formula	symmetry	theory	elastic stiffness constant C44 [GPa]	elastic stiffness constant C55 [GPa]	elastic stiffness constant C66 [GPa]
NaCoF3	Cmcm	r2SCAN+U	21.9	21.0	36.9